First-principles data

1. tetragonal Al$_{5}$PdSr [P4/mmm]: r²SCAN interband ε2 (3 eV) 15, interband ε2 (5 eV) 5.8